DFT results

According to r²SCAN and HSE06, Cr1 Cu1 S3 Sr1 (#11) has an electronic dielectric constant of 6.92, a lattice contribution to the static dielectric constant of 6.34, a refraction index of 2.63, a birefringence magnitude of 0.374, a R (below E_g) of 0.202 and an electronic contribution to the polarizability of 18.2 Å³ per formula unit.
According to r2SCAN, F3 In1 Na4 O2 (#166) has an electronic dielectric constant of 2.48, a frequency of the lowest-lying optic mode at the zone centre of 71 cm^-1 and a maximum zone-center phonon frequency with LO-TO splitting of 535 cm^-1.
According to r2SCAN, B1 Na1 O4 Si1 (#173) has an electronic dielectric constant of 2.53, a lattice contribution to the static dielectric constant of 3.90, a refraction index of 1.59, a birefringence magnitude of 0.006, a R (below E_g) of 0.052 and an electronic contribution to the polarizability of 5.78 Å³ per formula unit. Measurements on B1 Na1 O4 Si1 (isometric) find a refractive index of 1.572 (at 589 nm).
At the r²SCAN+U and HSE06 level, NiSiF6 (R-3) shows an electronic dielectric constant of 2.10, a lattice contribution to the static dielectric constant of 2.53, a refraction index of 1.45, a birefringence magnitude of 0.007, a R (below E_g) of 0.034 and an electronic contribution to the polarizability of 5.54 Å³ per formula unit.
According to HSE06, InAl2F9 (P321) has an electronic dielectric constant of 1.98, a refraction index of 1.41, a birefringence magnitude of 0.016, a R (below E_g) of 0.029 and an electronic contribution to the polarizability of 8.62 Å³ per formula unit.
At the r2SCAN level, Ba3 O9 Sn1 Ta2 (#164) (remark: has imaginary modes) shows an electronic dielectric constant of 5.10, a refraction index of 2.26, a birefringence magnitude of 0.072, a R (below E_g) of 0.149, an electronic contribution to the polarizability of 31.9 Å³ per formula unit and a highest polar LO phonon frequency of 800 cm^-1.
At the r²SCAN and r²SCAN+rVV10 level, Fe(C₄H₄N₈)(SCN)₂·2H₂O (#2) shows an electronic dielectric constant of 5.10, a lattice contribution to the static dielectric constant of 1.02, a refraction index of 2.26, a birefringence magnitude of 0.794, a R (below E_g) of 0.149 and an electronic contribution to the polarizability of 43.7 Å³ per formula unit.
According to r2SCAN, Ca3 O6 U1 (#148) has an electronic dielectric constant of 3.59, a lattice contribution to the static dielectric constant of 5.92, a refraction index of 1.90, a birefringence magnitude of 0.032, a R (below E_g) of 0.096 and an electronic contribution to the polarizability of 16.9 Å³ per formula unit.
At the r²SCANh level, UWO6 (R-3) shows an electronic dielectric constant of 5.94, a frequency of the lowest-lying optic mode at the zone centre of 71 cm^-1, a maximum zone-center phonon frequency with LO-TO splitting of 981 cm^-1, a largest principal Born effective charge of W of 11.43 e and a highest principal index of refraction of 2.47.
According to HSE06, elpasolite Cs₂NaCeCl₆ has an electronic dielectric constant of 2.58, a refraction index of 1.61, a birefringence magnitude of 0.000, a R (below E_g) of 0.054 and an electronic contribution to the polarizability of 27.1 Å³ per formula unit.
According to HSE06, CaCo3V4O12 (P1) has an electronic dielectric constant of 6.55, a refraction index of 2.56, a birefringence magnitude of 0.145, a R (below E_g) of 0.192 and an electronic contribution to the polarizability of 30.8 Å³ per formula unit.
At the HSE06 level, Ag1 Al1 Cs1 F6 (#62) shows an electronic dielectric constant of 2.46, a refraction index of 1.57, a birefringence magnitude of 0.181, a R (below E_g) of 0.049 and an electronic contribution to the polarizability of 10.7 Å³ per formula unit.